Simulation summary

Calculations on rock-salt SiC (Fm-3m, no. 225) with DFT-PBE yield a unit cell volume (8 atoms) of 66.65 Å³.

With DFT-PBE, we obtain for Pd (Fm-3m) a unit cell volume (4 atoms) of 61.20 Å³.

With SCAN, we obtain for rock-salt GeSe a cell volume (Z = 4) of 175.8 Å³.

Calculations on tetragonal YPd<sub>5</sub>Al<sub>2</sub> (I4/mmm, no. 139) with DFT-r2SCAN yield a unit cell volume of 251.4 Å³, a number of formula units Z of 2 and a volume per atom of 15.71 Å³.

With DFT (LDA), we obtain for trigonal Co<sub>7</sub>Ge<sub>2</sub>Si<sub>2</sub> (P3m1, no. 156) a volume of the conventional unit cell (11 atoms) of 122.0 Å³.

Calculations on orthorhombic Y<sub>5</sub>As<sub>4</sub>Te (Immm, no. 71) with r²SCAN+rVV10 yield a unit cell volume of 506.0 Å³ and a number of formula units Z of 2.

With DFT-PBEsol, we obtain for tetragonal LuTaO<sub>4</sub> (I4<sub>1</sub>/a, no. 88) a unit cell volume (Z = 4) of 280.5 Å³ and a volume per atom of 11.69 Å³.

With r²SCAN+U+rVV10, we obtain for LiNbO3-type MnSnO<sub>3</sub> a volume of the conventional unit cell (hexagonal axes, 30 atoms) of 351.6 Å³.

Calculations on hexagonal NiTl (P6/mmm, no. 191) with r²SCAN+rVV10 yield a unit cell volume (6 atoms) of 106.6 Å³.

With DFT-PBEsol, we obtain for monoclinic La<sub>2</sub>Al<sub>2</sub>SeS<sub>3</sub> (Pm, no. 6) a unit cell volume (8 atoms) of 171.1 Å³.

With DFT-r2SCAN, we obtain for RhSb2 (Pa-3) a cell volume V of 266.4 Å³ and a number of formula units Z of 4.

Calculations on rhombohedral ordered Ga<sub>0.5</sub>Al<sub>0.5</sub>As (R-3m, no. 166) with PBE+D3(BJ) yield a conventional cell volume (hexagonal axes) of 223.0 Å³, a number of atoms in the cell of 12 and a volume per atom of 18.58 Å³.

Calculations on Mn3Fe4 (R-3m) with PET-OMat-S (machine-learned potential) yield a cell volume V (hexagonal axes) of 234.7 Å³ and a number of formula units Z of 3.

Calculations on monoclinic HfNb<sub>4</sub> (C2/m, no. 12) with DFT-PBEsol yield a unit cell volume of 182.1 Å³, a number of formula units Z of 2 and a volume per atom of 18.21 Å³.

Calculations on rhombohedral SbFeO<sub>3</sub> (R3c, no. 161) with DFT-PBEsol (remark: not the ground state) yield a unit cell volume (hexagonal axes, 30 atoms) of 375.3 Å³.

With r²SCAN+rVV10, we obtain for monoclinic Pb<sub>3</sub>(PF<sub>6</sub>)F<sub>5</sub> (C2/m, no. 12) a volume of the conventional unit cell of 413.4 Å³ and a number of atoms in the cell of 30.

Calculations on hexagonal PtPb (P6<sub>3</sub>/mmc, no. 194) with MS2 yield a unit cell volume (Z = 2) of 86.64 Å³.

With DFT-HSE06, we obtain for simple hexagonal Si (P6/mmm, no. 191) a unit cell volume (1 atom) of 14.76 Å³.

Calculations on triclinic Ag<sub>2</sub>AlInSTe<sub>3</sub> (P1, no. 1) with DFT-HSE06 yield a unit cell volume of 238.7 Å³ and a number of atoms in the cell of 8.

With DFT-r2SCAN, we obtain for monoclinic Rb<sub>2</sub>Mg<sub>3</sub>O<sub>4</sub> (C2/c, no. 15) a cell volume V of 562.0 Å³ and a number of atoms in the cell of 36.

Calculations on Ba2TiSnO6 (Fm-3m) with SevenNet-l3i5 (machine-learned potential) yield a conventional cell volume of 555.7 Å³ and a number of formula units Z of 4.

Calculations on monoclinic K<sub>3</sub>OsBr<sub>2</sub>F<sub>6</sub> (C2/m, no. 12) with DFT-r2SCAN yield a unit cell volume of 600.5 Å³, a number of formula units Z of 2 and a volume per atom of 25.02 Å³.

Calculations on TaMo2N3 (R32) with r²SCAN+SOC yield a unit-cell volume (hexagonal axes) of 185.8 Å³, a number of atoms in the cell of 18 and a volume per atom of 10.32 Å³.

With DFT-r2SCAN, we obtain for trigonal K<sub>2</sub>Nb<sub>2</sub>WO<sub>9</sub> (P3m1, no. 156) a volume of the conventional unit cell (Z = 1) of 186.5 Å³.

With DFT-PBEsol, we obtain for orthorhombic CoNi (Pnma, no. 62) a volume of the conventional unit cell (Z = 4) of 83.20 Å³ and a volume per atom of 10.40 Å³.

With DFT-PBEsol, we obtain for Zn2LuSbO6 (C2/m) a unit-cell volume of 234.5 Å³ and a number of formula units Z of 2.

Calculations on CuCdInO3 (P3m1) with DFT-r2SCAN yield a cell volume of 74.03 Å³ and a number of atoms in the cell of 6.

Calculations on tetragonal TaNb<sub>2</sub>Mo<sub>3</sub> (P4/mmm, no. 123) with DFT-r2SCAN yield a volume of the unit cell (Z = 1) of 99.92 Å³.

With SevenNet-0 (machine-learned potential), we obtain for Ga2Al2Sb3As (Cm) a unit-cell volume (16 atoms) of 452.7 Å³.

With r²SCAN+rVV10, we obtain for Cu2SeO6 (P-1) a unit cell volume (Z = 8) of 895.7 Å³ and a volume per atom of 12.44 Å³.

Calculations on cubic AgPdP (F-43m, no. 216) with rMS-RPBEl yield a unit cell volume (Z = 4) of 199.1 Å³.

Calculations on orthorhombic Sc<sub>6</sub>Ru<sub>5</sub>Pt (Cmmm, no. 65) with DFT-r2SCAN yield a cell volume of 394.1 Å³ and a number of formula units Z of 2.